DFT results

| Crystal | Space group | System | expt. | Functional | Remark | Result |
|---|---|---|---|---|---|---|
| Ba2AlSn2 | Ibam | - | - | r2SCAN | - | principal EFG component Vzz at the Ba site 3.72 ×10²¹ V/m²; EFG asymmetry parameter η at the Ba site 0.88; magnitude of the Ba quadrupole coupling constant 21.2 MHz; frequency of the uppermost Ba NQR line 11.9 MHz; principal EFG component Vzz at the Al site 1.18 ×10²¹ V/m²; EFG asymmetry parameter η at the Al site 0.20 |
| Mo2C on Ga2AsP(001) | - | - | - | r²SCAN with HSE06 band edges | this method failed a lab check: a barrier's change between two contacts on one III–V crystal; this method failed a lab check: a barrier's change between two nitrides or other such compounds on Si or Ge | Schottky barrier height for electrons 1.07 eV; Schottky barrier height for holes 0.74 eV |
| ZrMn11B | P1 | - | - | r2SCAN | - | largest local spin moment inside an integration sphere 3.56 μ_B |
| Pb5S3Se2 | Fmmm | As substituting for S (site 1 of 2), 1 in 9 | - | HSE06 | doubtful | theoretical largest spacing between adjacent energy levels near the Fermi level 0.447 eV |
| Na2UW2O10 | P-1 | electrons as charge carriers | - | r²SCAN + spin-orbit coupling | The electrons are so heavy that they may hop rather than move in bands, which the calculation assumes | maximum power factor per unit relaxation time (PF/τ) at room temperature 3.6 ×10¹⁰ W/(m K² s); maximum power factor per unit relaxation time (PF/τ) at 600 K 2.3 ×10¹⁰ W/(m K² s) |
| NaCa4F10 | C2/m | - | - | r2SCAN | - | energy separation between the spin-up and spin-down valence band maxima 0.06 eV; energy of the other spin channel's band edge above the conduction band minimum 6.63 eV |
| fluorite-type PtGa2 | - | - | - | r2SCAN | - | average atomic basin volume of platinum from Bader analysis 23.9 Å3; average atomic basin volume of gallium from Bader analysis 14.2 Å3 |
| Dy3NiAl3Ge2 | P-62m | - | - | r2SCAN | - | formation energy from the elements -0.8 eV per atom |
| LaWC2 | Pnma | - | - | r2SCAN | - | formation energy from the elements -0.2 eV per atom |
| tetragonal silver thiogallate | - | - | C33 75.8 GPa (tetragonal, single crystal, 298 K), C44 24.1 GPa (tetragonal, single crystal, 298 K), C66 30.8 GPa (tetragonal, single crystal, 298 K) | OFR2 | - | c33 81.9 GPa; c44 20.2 GPa; c66 32.7 GPa |
| tetragonal germania(310) surface | - | - | - | r2SCAN | - | specific surface energy 1.4 J m⁻² |
| ordered Sc0.5Al0.5N | P-4m2 | at 8 GPa | - | r2SCAN | - | lattice constant a 3.213 Å; lattice parameter c 4.602 Å; volumetric mass density 3.493 g cm⁻³; avg. NN distance rNN 1.941 Å; shortest Sc nearest-neighbour distance 2.056 Å; longest Sc bond length in the first coordination shell 2.056 Å |
| ordered K0.5Na0.5NiO2 | P1 | temperature: 300 | - | r²SCAN+U | without scattering by spins | largest eigenvalue of κ_lat (r2SCAN+U, phonon BTE, T = 300 K) 4.89 W m-1 K-1; average lattice thermal conductivity of the isotopically pure crystal at room temperature (BTE, r2SCAN+U) 2.48 W m-1 K-1; r2SCAN+U phonon thermal conductivity in the a direction at room temperature from Boltzmann transport theory 1.32 W m-1 K-1; r2SCAN+U phonon thermal conductivity in the b direction at room temperature from the Boltzmann transport equation 1.36 W m-1 K-1; lattice thermal conductivity along the c axis at room temperature (BTE, r2SCAN+U) 4.89 W m-1 K-1 |
| Ag3VSe3S | R3m | - | - | r²SCAN + spin-orbit coupling | The undoped crystal's own electrons and holes change the coefficient by 10 μV/K or more up to 10¹⁸ per cm³ at 600 K and up to 10¹⁹ at 900 K, and the second set's often at heavier doping and lower temperature too. Those values hang on the gap, and on giving electrons and holes the same relaxation time. r2SCAN usually makes a gap too narrow. HSE06 gives these bands a gap of 1.53 eV | σ/τ (undoped, 600 K) 0.012 ×10¹⁸ per Ω m s; σ/τ (undoped, 900 K) 0.26 ×10¹⁸ per Ω m s |
| amorphous silicon magnesium oxynitride (Mg/(Si+Mg) = 0.23, N/(N+O) = 0.68) | - | - | - | r²SCAN+rVV10 | a learned potential made the glass | harmonic specific heat at 100 K 0.207 J g⁻¹ K⁻¹; harmonic specific heat at 150 K 0.367 J g⁻¹ K⁻¹; harmonic specific heat at 200 K 0.511 J g⁻¹ K⁻¹; harmonic specific heat at 250 K 0.633 J g⁻¹ K⁻¹; harmonic specific heat at room temperature 0.735 J g⁻¹ K⁻¹; harmonic specific heat at 400 K 0.885 J g⁻¹ K⁻¹ |
| Mg2GaSbO6 | R3 | - | - | r2SCAN | - | band gap pressure coefficient 49.7 meV/GPa; theoretical band-gap deformation potential dE_g/d ln V -9.14 eV; theoretical hydrostatic deformation potential of the lowest direct gap (dE/d ln V) -9.20 eV; K 184 GPa |
| Tb3WO6(BO3) | P6_3 | - | - | r2SCAN | - | NLO coefficient d_powder 0.44 pm/V; maximum SHG coefficient d for parallel pump and harmonic polarizations 1.07 pm/V; Miller coefficient 0.014 pm/V |
| ordered Si0.5Sn0.5 | P4_122 | - | - | HSE06 | - | theoretical band gap 0.5 eV |
| Ni5Cu2Zn4 | P-1 | - | - | r2SCAN | - | Bader partial charge averaged over Ni sites -0.17 e; Bader partial charge averaged over Cu sites -0.04 e; Bader partial charge averaged over Zn sites 0.23 e |
| EuRuGa | P4/nmm | - | - | r2SCAN | - | mean atomic volume 22 Å3/atom |
| Ba2SnP2 | P2_1/c | - | - | r²SCAN+rVV10 shifted to the HSE06 gap | - | theoretical energy difference ΔE (absorption onset minus band gap) 0.11 eV; photon energy at which the direct absorption coefficient reaches 10 μm⁻¹ 1.40 eV; direct absorption coefficient at 589 nm 24 per μm; η_max of an ideal 0.5 μm thick solar cell (direct transitions only) 23.3 % |
| B19 TiAu martensite | - | - | - | r2SCAN | - | volumetric mass density 12.1 g cm⁻³ |
| LiBiS2 | R-3m | +0.75% biaxial strain in the (0001) plane | - | LDA | - | strain energy per atom 0.693 meV per atom; average in-plane stress (σxx + σyy)/2 (tensile > 0) 0.839 GPa |
| Pd4Pt2Au3 | C2/m | - | - | r2SCAN | - | plasma frequency ωp 4.61 eV; root-mean-square Fermi velocity 3.69 ×10⁵ m/s; product of electrical resistivity ρ and carrier mean free path λ 10.8 ×10⁻¹⁶ Ω m²; lowest plasma frequency ωp 3.92 eV; maximum Drude plasma frequency 4.97 eV; product of resistivity and electron mean free path along the most favourable axis 9.38 ×10⁻¹⁶ Ω m² |
| BaBi | P-6m2 | - | - | r2SCAN | without LO-TO splitting | highest optical phonon frequency at Γ 102 cm⁻¹ |
| Ca7PbO8 | Fm-3m | - | - | r2SCAN | - | volumetric mass density 4.46 g cm⁻³; decomposition energy (negative if stable) 47 meV per atom; cohesion energy 5.43 eV per atom |
| Ca7As3N2 | Cmmm | - | - | r²SCAN+rVV10 | - | volume-normalised absorption cross-section of a small spherical particle in water over 400–700 nm 3.9 μm²/μm³; volume-normalised absorption cross-section of a small spherical particle in water over 700–1350 nm 9.0 μm²/μm³ |
| Mg6La4CuAg | Fmm2 | - | - | PBEsol+D3(BJ) | - | electronic density of states near the Fermi level (within about 0.4 eV) 0.872 states/eV per atom |
| La3MgO | Cmmm | - | - | r²SCAN+rVV10 | - | formation energy from the elements -1.3 eV per atom |
| BaMgPd2In4 | Amm2 | - | - | r2SCAN | - | density of states at the Fermi energy 0.30 per eV per atom |
| CaInN | P4/nmm | - | - | HSE06 | - | bulk modulus K 76 GPa |
| Hf2Pd2AlSb | I-42d | - | - | r2SCAN | - | Bader partial charge averaged over Hf sites 1.70 e; Bader partial charge averaged over Pd sites -2.10 e; Bader partial charge averaged over Al sites 1.25 e; Bader partial charge averaged over Sb sites -0.44 e |